With r²SCAN+U, we obtain for Pu3SrK4O12 (R-3, no. 148) an energy above the convex hull of 3 meV/atom and a density of 6.08 g/cm³.
With r²SCAN+rVV10, we obtain for cesium silver indium chloride double perovskite an energy above the convex hull of 0.0 meV/atom, a cohesive energy per atom of 3.28 eV/atom and a density of 4.11 g/cm³.